DFT results

gold germanide Au5Ge (space group Cmmm) by r2SCAN -> nearest-neighbour Au–Au distance 2.81 Å, minimum Au–Ge interatomic distance 2.84 Å